Computed values

r²SCAN+rVV10 predicts that Ca₂PbMgTe₄ in P2/m, #10 has a cell volume of 250.4 Å³ and a number of formula units Z of 1.
r2SCAN gives Cu₂ZnPbSe₄ in I4̄, #82 a cell volume of 382.6 Å³ and a number of formula units Z of 2.
r²SCAN+rVV10 gives Cs2Nd2US6 in C2/m a cell volume (22 atoms) of 723.8 Å³ and a volume per atom of 32.90 Å³.
r2SCAN predicts that TaNbN₂ in P6̄m2, #187 has a cell volume of 42.50 Å³ and a number of formula units Z of 1.
r2SCAN predicts that Zr₂MoCN in C2, #5 has a cell volume of 272.2 Å³ and a number of atoms in the cell of 20.
r2SCAN predicts that MoGe₂ (molybdenum digermanide) in P6₂22, #180 has a cell volume (Z = 9) of 405.8 Å³.
r²SCANh gives Ge4SiO4Te2S4 in I-4 a cell volume of 852.0 Å³ and a number of formula units Z of 2.
r2SCAN gives La₂AsTe in R3̄m, #166 a cell volume (hexagonal axes) of 383.3 Å³ and a number of atoms in the cell of 12.
r2SCAN gives CuZr₂N₃ in R3̄m, #166 a cell volume (hexagonal axes, Z = 3) of 238.0 Å³ and a volume per atom of 13.22 Å³.
rVV10 gives VS₂ (vanadium(IV) sulfide) in R3̄m, #166 (remark: not the ground state; doubtful) a cell volume (hexagonal axes) of 161.4 Å³ and a number of atoms in the cell of 9.
r²SCAN+rVV10 predicts that SrCdHf₂O₆ in R3, #146 has a cell volume (hexagonal axes) of 393.6 Å³ and a number of formula units Z of 3.
PET-OMat-S (machine-learned potential) predicts that Mg₄NiAu₂ in R3̄m, #166 has a cell volume (hexagonal axes, Z = 3) of 387.3 Å³.
HSE06 gives zinc-blende beryllium selenide a cell volume of 136.1 Å³ and a number of formula units Z of 4.
RPBE gives Zn2MnGe2 in Imm2 a cell volume (10 atoms) of 191.3 Å³ and a volume per atom of 19.13 Å³.
r2SCAN predicts that LiBaAlAs2 in C2/m has a cell volume (20 atoms) of 484.0 Å³ and a volume per atom of 24.20 Å³.
HSE06 gives Pd₃Cu₂ in R3̄m, #166 a cell volume (hexagonal axes, 15 atoms) of 208.5 Å³.